First-principles data

crystal, symmetry, theory, result
Ca₄MnN₄, #62, DFT-r2SCAN, field gradient Vzz (Mn) -6.96 ×10²¹ V/m²; field gradient's asymmetry (Mn) 0.37; quadrupole coupling size (Mn) 55.5 MHz; highest NQR line (Mn) 16.2 MHz
C₂₆H₃₂N₂NiO₂S₄, #2, r²SCAN+rVV10, field gradient Vzz (N) -11.1 ×10²¹ V/m²; field gradient's asymmetry (N) 0.04; quadrupole coupling size (N) 5.49 MHz; highest NQR line (N) 4.17 MHz; field gradient Vzz (Ni) -16.7 ×10²¹ V/m²; field gradient's asymmetry (Ni) 0.19
Ca₃Ti₂O₇, #139, DFT-r2SCAN, field gradient Vzz (Ti) -0.33 ×10²¹ V/m²; field gradient's asymmetry (Ti) 0.00; quadrupole coupling size (Ti) 1.97 MHz; highest NQR line (Ti) 0.423 MHz
Sr₂ScZrO₆, #14, DFT-r2SCAN, field gradient Vzz (Sr) -3.74 ×10²¹ V/m²; field gradient's asymmetry (Sr) 0.55; quadrupole coupling size (Sr) 27.6 MHz; highest NQR line (Sr) 4.48 MHz; field gradient Vzz (Sc) 0.45 ×10²¹ V/m²; field gradient's asymmetry (Sc) 0.46